According to DFT-PBEsol, CoPdNi (No. 12) has a unit cell volume (Z = 4) of 143.5 Å³ and a volume per atom of 11.95 Å³.
At the DFT-PBEsol level, ordered Cs0.75Rb0.25H (No. 221) shows a unit-cell volume of 237.9 Å³ and a number of atoms in the cell of 8.
At the DFT-r2SCAN level, Li6Ba4TaNbN8 (No. 5) shows a unit-cell volume (40 atoms) of 614.6 Å³.
At the DFT-PBEsol level, RhO2 (rhodium dioxide) (No. 225) shows a unit cell volume (12 atoms) of 114.4 Å³.
According to DFT-PBEsol, Ba3SnTi2O9 (No. 123) has a conventional cell volume (Z = 1) of 196.4 Å³.
According to PET-OMAD-S (machine-learned potential), alpha-quartz germania has a cell volume of 122.5 Å³ and a number of atoms in the cell of 9.
At the DFT-PBE level, ScNbO4 (scandium niobate) (No. 115) shows a conventional cell volume of 64.84 Å³ and a number of formula units Z of 1.
According to r2SCAN+D3(BJ), H12CuSiN2O6 (P-1) has a cell volume (Z = 1) of 145.7 Å³.